First-principles data

Q: What does r2SCAN+rVV10 give for LaCuSe2 [P2/m]?
A: The root-mean-square displacement of La along one axis at 0 K is 0.037 Å, the root-mean-square displacement of Cu along one axis at 0 K is 0.054 Å and the root-mean-square displacement of Se along one axis at 0 K is 0.043 Å.

Task: estimate the r2SCANh result for wolframite-type MgMoO4 [P2/c] (remark: without LO-TO splitting).
Answer: highest optical phonon frequency at Γ 924 cm⁻¹

Q: What does r2SCAN give for Co3Mg2MnS8 [R-3m]?
A: The bulk modulus B_0 is 93 GPa.

Q: What does r2SCAN+rVV10 give for BaBr6CdMg [P-31c]?
A: The principal component of the electric field gradient at the barium site is -1.94 ×10²¹ V/m², the asymmetry parameter η of the Ba EFG tensor is 0.00, the magnitude of the Ba quadrupole coupling constant is 11.1 MHz, the highest NQR transition frequency for Ba is 5.53 MHz, the principal component of the electric field gradient at the magnesium site is -0.056 ×10²¹ V/m² and the asymmetry parameter η of the Mg EFG tensor is 0.00.

Q: What does HSE06 give for Sc2Cu4Al5Ga [Cmmm]?
A: The formation energy is -0.37 eV atom⁻¹.

Q: What does HSE06 give for a hafnium-on-indium substitution complexed with a gallium-on-zinc antisite defect in IGZO (InGaZnO4) [P2/m] (atomically ordered alloy)?
A: The pairing energy for p-type limit, E_F = E_v (energy released on pairing) is -0.23 eV, the pairing energy for E_F = E_v + E_g/2 (energy released on pairing) is -0.23 eV, the pairing energy for n-type limit, E_F = E_c (energy released on pairing) is -0.23 eV and the pairing energy for neutral defects (energy released on pairing) is -0.23 eV.

Q: What does r2SCAN+U give for O5Rb5U [C2/m]?
A: The unscreened Drude plasma energy is 1.43 eV, the minimum Drude plasma frequency over polarization directions is 0.06 eV, the position of the lowest plasmon resonance is 1.27 eV, the interband transition threshold is 3.36 eV, the extent of the optically clear region above the plasmon energy is 2.10 eV and the fraction of incident sunlight absorbed by an opaque specimen is 82 %.

Task: estimate the r2SCAN result for beta-calcium tetraborate.
Answer: ε_inf 3.02, ε_0 − ε_∞ 8.27, real part of the refractive index 1.74, optical anisotropy Δn 0.006, R (below E_g) 0.073 and electronic polarisability 9.32 Å³ per formula unit

Task: estimate the r2SCAN result for a neutral Zr vacancy in Zr3GeO [Cmcm] (site 8f at 0 0.36 0.05, Zr-rich).
Answer: formation energy before relaxation 2.72 eV and change in total magnetization 0.0 μB

Q: What does r2SCAN give for Au2Cu [I4/mmm]?
A: The reflectivity (450 nm) is 49 %, the reflectivity (550 nm) is 60 %, the reflectivity (633 nm) is 69 % and the reflectivity (650 nm) is 73 %.

Q: What does EAM (force field) give for Pt7Pb [Fm-3m] (-1% biaxial strain in the (110) plane)?
A: The energy difference ΔE with respect to the unstrained lattice is 0.485 meV per atom and the average in-plane normal stress (+ tensile, − compressive) is -0.396 GPa.

Q: What does HLE17 give for zinc selenide (ZnSe) [P4_2/mnm] (biaxial ε_∥ = +0.75%, (100) plane)?
A: The computed band gap is 2.21 eV.
As measured, unstrained ZnSe (F-43m) has a band gap of 2.67 eV (300 K, direct).